Calculations on Zr₂ZnGe in P2₁/m with r2SCAN yield a 400–700 nm absorption cross section per volume of a sphere in water in the small-particle limit of 14 μm²/μm³ and a 700–1350 nm absorption cross section per volume of a sphere in water in the small-particle limit of 7.4 μm²/μm³.
With r2SCAN, we obtain for DyBi₂O₄I in P4/mmm a frequency of the highest phonon mode of 566 cm^-1, a centroid of the phonon DOS of 245 cm^-1, a Debye temperature from the mean phonon frequency of 469 K, a widest gap in the phonon density of states of 0 cm^-1, a phonon zero-point energy EZP of 45.5 meV per atom and a specific heat at constant volume at 298 K of 0.223 kJ/(kg K).
With r2SCAN, we obtain for Ba₂NiRuO₆ in R-3m an average nickel spin moment with its induced spin polarisation included of 1.85 μ_B.
With r2SCAN with HSE06 band edges, we obtain for F_Se in CdBeSe₂ in Pna2₁ (4a (0.11, 0.15, 0.6), allowed μi giving the lowest defect ΔHf) a formation energy for EF in the middle of the band gap of 1.78 eV.
Calculations on the (10-10) face of NbFeB in P-62m (outermost layer Fe, subsurface NbFeB and, on the other side, outermost layer B, subsurface Nb) with r2SCAN yield a surface energy γ̄ (mean of top and bottom surfaces) of 3.43 J/m2 and an azimuthally averaged mean surface stress (tensile > 0) of 2.7 N/m.
With r2SCAN, we obtain for Sr₃TiAl₂O₉ in P-3m1 (uniaxial strain ε = +1% along [0001]) a lattice parameter a of 5.410 angstrom, a lattice constant c of 6.718 angstrom, a volumetric mass density of 4.960 g/cc, a ⟨dNN⟩ of 2.068 angstrom, a smallest first-neighbour distance of strontium of 2.705 angstrom and a distance from strontium to the furthest atom in its first coordination sphere of 2.751 angstrom.
Calculations on the (110) face of Zn₂WO₄ in C2/c (outermost layer Zn, subsurface O, from the bulk band edges) with HSE06 yield a surface IP of 4.31 eV.
Calculations on Li_Zn in Zn₃O(SO₄)₂ in P2₁/m (2e Wyckoff site, (x, y, z) = (0.37, 0.25, 0.26)) with r2SCAN with HSE06 band edges (remark: further charges may be stable) yield a full width at half maximum of the emission band at 300 K for electron capture at charge 0 of 0.74 eV.